Simulation summary

Formula; Space group; Theory; Result
rocksalt LaTe; -; r2SCAN meta-GGA; unit cell volume (Z = 4) 273.9 Å³
cubic Ga₄SbAs₃; P4̄3m, #215; MACE-MPA-0+D3(BJ) (machine-learned potential); "unit cell volume 193.5 Å³; number of formula units Z 1"
tetragonal W₂Mo₂Ge₃Si₅; P4mm, #99; DFT (PBEsol); "unit cell volume 166.7 Å³; number of formula units Z 1"
orthorhombic ZrGe₂; Fddd, #70; DFT (PBEsol); unit cell volume (Z = 8) 422.8 Å³
LiBaMgGaSiN4; I-4; r2SCAN+rVV10; "unit cell volume 897.1 Å³; number of formula units Z 8"
orthorhombic LaYFe₂Ge₂Si₄; Amm2, #38; r2SCAN meta-GGA; unit cell volume (Z = 2) 337.8 Å³
C13H12N4O4; P21; r2SCAN+rVV10; "unit cell volume 609.2 Å³; number of formula units Z 2"
SrAuSi; P-6m2; PET-OMat-S (machine-learned potential); "unit cell volume 74.46 Å³; number of atoms in the cell 3"